Simulation summary

## TiMnO3F2 (space group P21/m)
DFT (r2SCAN) results
remark: another spin order may be lower
total magnetic moment: 3.00 μB per formula unit

## Li$_4$Ba$_3$As$_4$ (space group Immm, no. 71)
r²SCAN+rVV10 results
total magnetic moment: 0.00 μB per formula unit

## MnFe2NiN (space group P4/mmm)
DFT (r2SCAN) results
total magnetic moment: 9.73 μB per formula unit

## Cs$_4$HgBi$_2$ (space group C2/m, no. 12)
r²SCAN+rVV10 results
total magnetic moment: 0.00 μB per formula unit

## RbAuS (space group C2/c, no. 15)
r²SCAN+rVV10 results
total magnetic moment: 0.00 μB per formula unit

## Pb5Ta3O12F (space group P63/m)
DFT (r2SCAN) results
total magnetic moment: 0.00 μB per formula unit

## NaCa3GaAs2Te2 (space group P21/c)
r²SCAN+rVV10 results
total magnetic moment: 0.00 μB per formula unit

## Ba$_2$SrRuO$_6$ (space group R$\bar{3}$, no. 148)
DFT (r2SCAN) results
remark: not the ground state
total magnetic moment: 2.0 μB per formula unit

## AlZrN$_2$ (space group P4/mmm, no. 123)
DFT (r2SCAN) results
total magnetic moment: 0.00 μB per formula unit

## Cu3Au-type CrPt$_3$
DFT (LDA) results
total magnetic moment: 2.63 μB per formula unit

## Hf$_2$NbAl (space group Cmcm, no. 63)
DFT (r2SCAN) results
total magnetic moment: 0.00 μB per formula unit

## MoCoGe (space group P$\bar{6}$2m, no. 189)
DFT-PBE results
remark: another spin order may be lower
total magnetic moment: 1.31 μB per formula unit

## Mn$_3$Pt (space group Pm$\bar{3}$n, no. 223)
hybrid DFT (HSE06) results
remark: another spin order may be lower
total magnetic moment: 12.72 μB per formula unit

## K2CoCrS4 (space group C2)
DFT (r2SCAN) results
remark: the magnetic order is undecided
total magnetic moment: 0.00 μB per formula unit

## ScMnO3 (space group P21/c)
DFT (r2SCAN) results
remark: not the ground state
total magnetic moment: 4.0 μB per formula unit

## In8Ru(PF6)7F6 (space group P-1)
DFT (r2SCAN) results
remark: the magnetic order is undecided
total magnetic moment: 3.00 μB per formula unit

## Sr$_{24}$TcSi$_7$O$_8$ (space group Pm, no. 6)
r²SCAN+rVV10 results
total magnetic moment: 1.00 μB per formula unit

## Rb$_3$Lu$_3$Te$_2$S$_4$ (space group R$\bar{3}$m, no. 166)
r²SCAN+rVV10 results
total magnetic moment: 0.00 μB per formula unit

## TlNiPO$_4$ (space group Pna2$_1$, no. 33)
r²SCAN+U results
total magnetic moment: 0.00 μB per formula unit

## AgP$_2$VSe$_6$ (space group C2, no. 5)
PBE+D3(BJ) results
total magnetic moment: 2.0 μB per formula unit

## NaAuSe (space group Cmcm, no. 63)
DFT (r2SCAN) results
total magnetic moment: 0.00 μB per formula unit

## copper(II) metaphosphate (CuP$_2$O$_6$) (space group C2/c, no. 15)
DFT (r2SCAN) results
total magnetic moment: 0.00 μB per formula unit

## CrRhGeO$_6$ (space group P4$_2$nm, no. 102)
r²SCAN+U results
total magnetic moment: 1.00 μB per formula unit

## Pt$_4$Ni$_6$LiAu (space group I4/mmm, no. 139)
PBEsol+SOC results
remark: another spin order may be lower
total magnetic moment: 3.57 μB per formula unit

## cementite (Fe3C) (space group Pnma)
DFT (r2SCAN) results
total magnetic moment: 6.98 μB per formula unit

## tetranickel nitride (Ni$_4$N) (space group Pm$\bar{3}$m, no. 221)
DFT (r2SCAN) results
total magnetic moment: 1.91 μB per formula unit

## CuZn$_3$ (space group Pmm2, no. 25)
DFT (r2SCAN) results
total magnetic moment: 0.00 μB per formula unit

## Fe$_4$RuCo$_4$Ni (space group Pm, no. 6)
TM results
remark: doubtful; another spin order may be lower
total magnetic moment: 19.23 μB per formula unit

## Fe4RuSi5 (space group P4/mmm)
DFT (r2SCAN) results
total magnetic moment: 0.00 μB per formula unit

## NaNdS$_2$ (space group R$\bar{3}$m, no. 166)
DFT (r2SCAN) results
remark: other calculations of this phase find no net moment
total magnetic moment: 3.0 μB per formula unit

## V$_2$Pt (space group Cmcm, no. 63)
DFT (r2SCAN) results
total magnetic moment: 0.00 μB per formula unit

## YFe4Si2 (space group Pnnm)
DFT (r2SCAN) results
total magnetic moment: 9.16 μB per formula unit